Computed values

Formula & Symmetry & Functional & Result \\
\hline
BaSnO₂ & P2₁/c, No. 14 & DFT (r2SCAN) & elastic shear modulus 25.4 GPa; E 65.7 GPa; negative ratio of transverse to axial strain 0.29; density 6.04 g/cc; bulk modulus (K) 51.8 GPa; universal elastic anisotropy (A_U) 0.29 \\
Na₃AsSe₃ & P2₁3, No. 198 & r2SCAN+rVV10 & electron DOS mass m_de 14 mₑ; effective DOS N_c (T = 300 K) 1.3e+21 cm⁻³; spacing of the two lowest CBs 0.00 eV; hole effective mass m_h* 4.9 mₑ; hole density-of-states effective mass 12 mₑ; effective density of states in the valence band at room temperature 9.8e+20 cm⁻³ \\